DFT (r2SCAN) predicts that neutral V_Se in AgNbSe3 [Cmcm, No. 63] (Se-rich conditions) has an E_form of 1.4 eV.